Calculations on the (100) face of BaLa2PtO5 (space group P4/mbm) (top layer La, then 2 O, from the bulk band edges) with r2SCAN (remark: The ionisation energy lies outside the usual range, so it may be wrong) yield a surface ionization energy of 1.45 eV.